Calculated properties

orthorhombic LaYbO3 in No. 62 was studied in r²SCAN, where its volume of the unit cell (Z = 4) equals 295.0 Å³ and its volume per atom equals 14.75 Å³.
Within GGA-PBEsol, Ca2Zr2Se3Te3 in Amm2 is found to have a volume of the unit cell of 600.2 Å³, a number of formula units Z of 2 and a volume per atom of 30.01 Å³.
cubic KCuGe in No. 198 was studied in r²SCAN, where its volume of the unit cell equals 290.8 Å³ and its number of atoms in the cell equals 12.
monoclinic CaY2Te4 in No. 10 was studied in r²SCAN, where its volume of the unit cell equals 244.7 Å³ and its number of atoms in the cell equals 7.